Simulation summary

Formula & Space group & Case & Method & Remark & Result \\
\hline
Ba2LuRuO6 & Fm-3m & started as R-3 & DFT (r2SCAN) & not the ground state & magnetic moment per atom 0.30 Bohr magnetons per atom \\
SrPdBi & Pnma & dilute Al solute & r2SCAN+rVV10 & it replaces Bi; with a chemical potential of -0.84 eV for the replaced atom & heat of solution ΔH$_{sol}$ from the pure element -0.19 eV \\